{"compound": "schafarzikite-type zinc antimonite", "method": "r2SCAN", "Sb quadrupolar coupling constant CQ (absolute value) [MHz]": 501, "highest ν_NQR(Sb) [MHz]": 150}
{"compound": "La2PdPt3Si4", "space_group": "P-4m2", "method": "r2SCAN", "nearest-neighbour Pt–Si distance [Å]": 2.46, "nearest-neighbour Pd–Si distance [Å]": 2.50, "nearest-neighbour La–Si distance [Å]": 3.23}
{"compound": "MgBe2H6", "space_group": "Ibam", "method": "r2SCAN", "density of states effective mass for electrons [m_e]": 0.62, "effective conduction band density of states (300 K) [cm^-3]": 1.2e+19, "energy separation to the next conduction band [eV]": 0.71, "hole effective mass [m_e]": 1.4, "density-of-states mass md* for holes [m_e]": 3.4, "effective density of states in the valence band at 300 K [cm^-3]": 1.6e+20}
{"compound": "Mn2In2O7", "space_group": "Fd-3m", "system": "(110) surface, ending in half a plane of MnIn over 2 O", "method": "r2SCAN+U", "vertical relaxation of surface manganese (negative towards the centre of the slab) [Å]": -0.43, "vertical relaxation of surface indium (negative towards the centre of the slab) [Å]": -0.18}
{"compound": "MgAl2O4 spinel", "space_group": "Fd-3m", "system": "-0.75% uniaxial strain along [111]", "method": "rigid-ion Morse (force field)", "strain energy [meV atom⁻¹]": 0.501, "tension-positive uniaxial stress [GPa]": -2.277}
{"compound": "CaAlPO", "space_group": "Pmc2_1, no. 26", "method": "r2SCAN", "remark": "elastically unstable", "stiffness matrix element C11 [GPa]": 134, "stiffness matrix element C12 [GPa]": 70.3, "stiffness matrix element C13 [GPa]": 20.4, "stiffness matrix element C22 [GPa]": 98.7, "stiffness matrix element C23 [GPa]": 40.0, "stiffness matrix element C33 [GPa]": 204}
{"compound": "TlPTeO5", "space_group": "P-1, no. 2", "method": "r2SCAN", "E_above_hull [meV atom⁻¹]": 0.0, "atomization energy per atom [eV per atom]": 4.41, "theoretical density [g/cm^3]": 5.50, "ΔEf with SOC [eV per atom]": -1.633}
{"compound": "GaAlB2P4", "space_group": "Pm, no. 6", "method": "LDA", "formation energy [eV per atom]": -0.2}
{"compound": "monoclinic hafnium dioxide", "space_group": "P2_1/c, no. 14", "system": "nearest-neighbor Al_Hf–Sc_Hf pair", "method": "r2SCAN", "remark": "the host may rearrange around Al_Hf–Sc_Hf(0)", "metastable (-/0) acceptor level above the valence band [eV]": 0.90}
{"compound": "Hf3Mn8Al", "space_group": "P3m1", "method": "r2SCAN", "N(EF) [per eV per atom]": 0.62}
{"compound": "SrCdAs2O7", "space_group": "P-1, no. 2", "method": "r2SCAN", "formation energy [eV per atom]": -1.9}
{"compound": "LaHgTc2O8", "space_group": "P-3m1, no. 164", "method": "r2SCAN", "mean combined spin moment of each Tc atom and the polarization it induces [Bohr magnetons]": 0.50}
{"compound": "Bi7Ta3O18", "space_group": "C2/m, no. 12", "system": "point defect W_Ta", "method": "the study of a defect in HSE06 (with r2SCAN's lattice and size correction)", "EC − ED (HSE06) [eV]": 0.89, "deepest defect level from the nearest band edge (HSE06) [eV]": 0.89}
{"compound": "CdHg2ZnS4", "space_group": "P3m1", "method": "PET-OMAD-S (machine-learned potential)", "C44 [GPa]": 15.64, "Poisson's ratio νH in the Hill approximation": 0.367, "longitudinal wave velocity of the polycrystalline aggregate [km s⁻¹]": 3.697, "polycrystalline transverse sound velocity [km s⁻¹]": 1.693, "Debye temperature (elastic) [K]": 198.1}
{"compound": "PtTiO4", "space_group": "I4_1md, no. 109", "method": "r2SCAN", "high-frequency relative permittivity": 8.42, "ionic dielectric constant ε_ion": 27.8, "real part of the refractive index": 2.90, "optical anisotropy Δn": 0.253, "reflectivity below the band gap": 0.238, "αel [Å³ per formula unit]": 10.9}
{"compound": "LaNb(PO4)2(SO4)", "space_group": "Cc, no. 9", "method": "r2SCAN", "Nb quadrupolar coupling constant CQ (absolute value) [MHz]": 65.6, "highest ν_NQR(Nb) [MHz]": 10.8, "Vzz(S) [×10²¹ V/m²]": -3.01, "EFG asymmetry parameter η at the S site": 0.41, "S quadrupolar coupling constant CQ (absolute value) [MHz]": 5.05, "highest ν_NQR(S) [MHz]": 2.60}